DFT results

Crystal; Symmetry; Theory; Result
SrGa2Se2Te2; No. 66; r2SCAN+SOC; "unit-cell volume 861.3 Å³; number of formula units Z 4"
Ga2Al2Ge9SiO26; No. 2; r2SCAN+rVV10; "volume of the conventional unit cell 365.2 Å³; number of atoms in the cell 40; volume per atom 9.130 Å³"
LuAuO2; No. 166; DFT (LDA); unit cell volume (hexagonal axes, Z = 3) 180.3 Å³
La2Cu4InSn3; No. 115; DFT-r2SCAN; cell volume (10 atoms) 213.7 Å³
Ca11AlAs9; No. 45; DFT-r2SCAN; "unit cell volume 2072 Å³; number of formula units Z 4; volume per atom 24.67 Å³"
Cd2GaTaBi4; No. 25; DFT (LDA); "cell volume 266.9 Å³; number of atoms in the cell 8"
Rb2CaMgAs2; P-4m2; vdW-DF3-opt2; "unit cell volume (6 atoms) 186.5 Å³; volume per atom 31.08 Å³"
SrFe2O4; R-3m; r2SCAN+U; cell volume V (hexagonal axes, Z = 6) 557.8 Å³
MgZnO2; No. 156; DFT-PBEsol; "unit cell volume (4 atoms) 47.32 Å³; volume per atom 11.83 Å³"
Cd4SSe2Te; No. 160; PET-OMat-S (machine-learned potential); unit cell volume (hexagonal axes, 24 atoms) 730.5 Å³
ScAlO3; No. 148; SevenNet-l3i5 (machine-learned potential); unit cell volume (hexagonal axes, Z = 6) 308.9 Å³
WAs2; P-6m2; BEEF-vdW; unit cell volume (3 atoms) 59.19 Å³